vdW-DF-cx gives hexagonal YRu3Si2 [P6/mmm, #191] a cell volume V of 95.92 Å³ and a number of atoms in the cell of 6.

SevenNet-0 (machine-learned potential) gives tetragonal TaPd [P4/nmm, #129] a unit cell volume (Z = 2) of 67.05 Å³ and a volume per atom of 16.76 Å³.

rev-vdW-DF2 predicts that rhombohedral Sn5C4Ge [R3m, #160] has a unit cell volume (hexagonal axes) of 551.6 Å³, a number of atoms in the cell of 30 and a volume per atom of 18.39 Å³.

SCAN gives tetragonal SrAgO2 [P4/mmm, #123] a unit cell volume of 59.03 Å³ and a number of atoms in the cell of 4.

r²SCAN+U predicts that tetragonal PbV4O9 [P4/n, #85] has a unit cell volume (28 atoms) of 368.5 Å³.

r²SCANh predicts that orthorhombic BaHfSe3 [Pnma, #62] has a cell volume V (Z = 4) of 558.6 Å³ and a volume per atom of 27.93 Å³.

r2SCAN meta-GGA gives Ti3Pd2 [P4/mmm] a volume of the unit cell of 158.0 Å³ and a number of atoms in the cell of 10.

DFT-LDA gives 6R-TaS2 a unit cell volume (hexagonal axes) of 322.1 Å³ and a number of formula units Z of 6.

r2SCAN meta-GGA gives tetragonal Mg2MnRh5B2 [P4/mbm, #127] a volume of the unit cell (Z = 2) of 256.4 Å³ and a volume per atom of 12.82 Å³.

r²SCAN+rVV10 gives orthorhombic CoAl6 [Cmcm, #63] a unit cell volume of 408.8 Å³ and a number of formula units Z of 4.

r2SCAN meta-GGA gives chalcopyrite Ga2AsP a unit-cell volume of 343.0 Å³ and a number of atoms in the cell of 16.

r2SCAN meta-GGA predicts that Li3GdN2 [Ia-3] has a cell volume of 1161 Å³ and a number of atoms in the cell of 96.

PET-MAD-S 1.6 (machine-learned potential) gives trigonal GaAlBN3 [P3m1, #156] a volume of the unit cell of 111.0 Å³, a number of formula units Z of 2 and a volume per atom of 9.248 Å³.

SevenNet-0 (machine-learned potential) gives monoclinic Cd6Te3S2Se [Cm, #8] a unit cell volume (24 atoms) of 759.3 Å³.

DFT (PBEsol) gives monoclinic In2AlGaP2As2 [P2, #3] a unit-cell volume of 191.9 Å³ and a number of formula units Z of 1.

DFT (PBEsol) gives hexagonal RbCdCO3H [P-6m2, #187] a volume of the conventional unit cell (7 atoms) of 99.47 Å³ and a volume per atom of 14.21 Å³.

PBE+D3(BJ) gives InGa2As3 [P63mc] a volume of the unit cell of 300.1 Å³ and a number of atoms in the cell of 12.

DFT (PBE) gives cubic EuSrHfZrO6 [F-43m, #216] a cell volume of 572.9 Å³ and a number of formula units Z of 4.

revTPSS gives monoclinic AlI3 [P21/c, #14] (remark: it relaxed far from the starting structure) a volume of the conventional unit cell (Z = 4) of 1072 Å³ and a volume per atom of 67.02 Å³.

MACE-MPA-0 (machine-learned potential) predicts that Sc6PtAl2 [P-62m] has a cell volume V of 192.0 Å³, a number of formula units Z of 1 and a volume per atom of 21.33 Å³.

DFT (PBE) predicts that tetragonal Sn2ZrTiO6 [P4mm, #99] has a unit-cell volume (10 atoms) of 143.0 Å³ and a volume per atom of 14.30 Å³.

r2SCAN meta-GGA gives monoclinic RbPO3 [P21/c, #14] a volume of the conventional unit cell (Z = 4) of 331.8 Å³.

r2SCAN meta-GGA gives rhombohedral Ti2PtBN [R-3m, #166] a unit-cell volume (hexagonal axes, 30 atoms) of 333.6 Å³.

PET-OMat-S (machine-learned potential) gives hexagonal HfCu2Al [P63/mmc, #194] a cell volume V (8 atoms) of 121.7 Å³.